Computed values

At the r2SCAN level, SrAg<sub>4</sub>F<sub>12</sub> in Im-3m (remark: has imaginary modes; may be too low, without LO-TO splitting) shows a high-frequency edge of the phonon DOS of 534 cm^-1.

At the r2SCAN level, Sr<sub>5</sub>Au<sub>2</sub>O<sub>8</sub> in I4/mmm (T = 300 K) shows a lattice thermal conductivity (κ<sub>l</sub>) along [100] of 4.4 W/mK, a b-axis lattice thermal conductivity of 4.4 W/mK and a LTC along the c-axis of 5.1 W/mK.

According to HSE06 + SOC, Ca2AuN in Cmcm has a Seebeck tensor component S<sub>cc</sub> at 300 K without doping of -40 uV/K.

According to r2SCAN, Cu2PdTe2Se in C2/m has an electronic DOS at the Fermi energy of 0.28 per eV per atom.

According to r²SCAN+rVV10, MnCr<sub>4</sub>Te<sub>8</sub> in R-3m has a calculated fundamental gap including spin–orbit effects of 0.00 eV.

According to r2SCAN, the (100) surface of TaNb3Ru4 in P4/mmm (ending in TaNb3 over 4 Ru) has a work function φ of 3.91 eV.

According to r²SCAN+rVV10, Ba2SrSb2 in P21/c has a calculated band-gap energy of 1.48 eV.

According to r2SCAN, HfCo6P4 in P-6m2 has an elastic constant C<sub>11</sub> of 389 GPa, an elastic constant C<sub>12</sub> of 145 GPa, an elastic constant C<sub>13</sub> of 149 GPa, an elastic constant C<sub>33</sub> of 380 GPa and an elastic constant C<sub>44</sub> of 89.4 GPa.

At the r2SCAN level, Ba<sub>2</sub>Ag<sub>4</sub>InGe<sub>3</sub> in P-4m2 shows a R(450 nm) of 37 %, a R(550 nm) of 44 %, a R(633 nm) of 58 % and a R(650 nm) of 60 %.

According to r2SCAN, MnIn2Cr2S6 in C2/m has a mean vibrational frequency of 187 cm^-1, a T<sub>D</sub> derived from the average phonon frequency of 358 K, a largest phonon band gap of 0 cm^-1, a vibrational zero-point energy of 34.7 meV/atom and a specific heat at constant volume at 298 K of 0.438 J/g·K.

At the r2SCAN level, BaTm<sub>2</sub>ZnO<sub>5</sub> in Pnma (T = 600 K) shows a phonon thermal conductivity in the a direction inside one 100 nm grain of 2.0 W/mK, a lattice contribution to the thermal conductivity along b within one grain of size 100 nm of 2.5 W/mK and a c-axis lattice thermal conductivity of a single 100 nm grain of 1.8 W/mK.

According to PET-MAD-S 1.6 (machine-learned potential), LaYAgZn in P4mm has a formation energy from the elements of -0.33 eV atom⁻¹.

According to HSE06, Sr2CoAuN in P4/mmm has a formation energy from the elements of -0.40 eV atom⁻¹.

According to HSE06, the (11-20) surface of BiAlO3 in R3m (ending in O over BiAlO, from the bulk band edges) has an E<sub>vac</sub> − E<sub>CBM</sub> of 2.99 eV.

At the r²SCAN+U level, CaNi<sub>3</sub>(P<sub>2</sub>O<sub>7</sub>)<sub>2</sub> in P2<sub>1</sub>/c shows a percent change in lattice parameter a per 1% change in volume of 0.39, a Δb/b (%) per 1% ΔV/V of 0.41 and a Δc/c (%) per 1% ΔV/V of 0.23.

According to r2SCAN, Hf<sub>2</sub>Ga in I4/mcm has a CIE L* of 70, a CIELAB red-green coordinate a* of 5, a b* (CIELAB color) of -5 and a CIELAB chroma of 7.